Simulation summary

compound & space group & system & method & result & lab value \\
\hline
BaSrRuNbO6 & R-3m & 2/2 superlattice & PBEsol+DMFT & electronic specific heat coefficient 42.26 mJ/(mol K²) & - \\
InAlSb2 & P-4m2 & - & r2SCAN, harmonic & ratio of the frequencies just above and just below the lowest phonon gap in r2SCAN (1 for a gapless spectrum) 1.07; r2SCAN ZPE 29.0 meV per atom; phonon entropy at 298 K calculated with r2SCAN 151.6 J/(mol K) & - \\
BiPO4 & I41/a & - & PBEsol & lowest Γ-point phonon frequency excluding acoustic modes (imaginary reported as negative) 80.81 1/cm; average linear thermal expansion coefficient at room temperature 9.985 10⁻⁶/K; mode-averaged Grüneisen parameter at room temperature 1.798; constant-pressure heat capacity (Cp) at room temperature 106.14 J/(mol K); S at 298.15 K 115.56 J/(mol K) & BiPO4 (monoclinic, P21/c): standard entropy = 123 J/(mol K) \\
Pt2SnBi & Pmmn & - & r2SCAN & distance to the convex hull 3 meV per atom; cohesive energy 4.67 eV atom⁻¹; density of states at the Fermi level 0.42 per eV per atom; Sommerfeld parameter γ from the bare DOS at EF 3.92 mJ/(mol K²); density 13.76 g cm⁻³; E_form (SOC) -0.366 eV atom⁻¹ & - \\
Ti2InS & R3m & - & r2SCAN & distance to the convex hull 80 meV per atom; cohesive energy 4.56 eV atom⁻¹; density of states at the Fermi level 0.81 per eV per atom; Sommerfeld parameter γ from the bare DOS at EF 7.64 mJ/(mol K²); density 5.70 g cm⁻³ & - \\
TiRu2PtAl2 & Cmmm & - & PBEsol+DMFT & electronic specific heat coefficient 1.794 mJ/(mol K²) & - \\
HfRuPt2 & P4/mmm & - & r2SCAN & distance to the convex hull 35 meV per atom; cohesive energy 6.88 eV atom⁻¹; density of states at the Fermi level 0.59 per eV per atom; Sommerfeld parameter γ from the bare DOS at EF 5.56 mJ/(mol K²); density 17.8 g cm⁻³; E_form (SOC) -0.869 eV atom⁻¹ & - \\
aluminium orthophosphate (AlPO4) & Cmcm & - & PBEsol & lowest Γ-point phonon frequency excluding acoustic modes (imaginary reported as negative) 220.2 1/cm; average linear thermal expansion coefficient at room temperature 7.933 10⁻⁶/K; mode-averaged Grüneisen parameter at room temperature 1.080; constant-pressure heat capacity (Cp) at room temperature 92.40 J/(mol K); S at 298.15 K 69.54 J/(mol K) & AlPO4 (berlinite, P3121): heat capacity = 93.18 J/(mol K) (298.15 K), standard entropy = 90.79 J/(mol K) (single crystal, 298 K); AlPO4 (high cristobalite, cubic, F-43m): linear thermal expansion coefficient = 1.93 10⁻⁶/K (above transition at 202 C, high-temperature XRD); AlPO4 (α-quartz type, P3121): Grüneisen parameter = 0.608 (298 K, ultrasonic pulse) \\